{"compound": "V2Se9", "space_group": "C2/c", "method": "r²SCAN+rVV10", "% change in a per 1% change in cell volume": 0.24, "per cent change in b-axis length for a unit-cell volume change of 1 per cent": 0.49, "percent change in lattice parameter c per 1% change in volume": 0.30}
{"compound": "HfCuSn", "space_group": "P63mc", "method": "r2SCAN", "% change in a per 1% change in cell volume": 0.26, "percent change in lattice parameter c per 1% change in volume": 0.48}
{"compound": "La3SbO3", "space_group": "C2/m", "method": "r2SCAN", "% change in a per 1% change in cell volume": 0.39, "per cent change in b-axis length for a unit-cell volume change of 1 per cent": 0.18, "percent change in lattice parameter c per 1% change in volume": 0.40}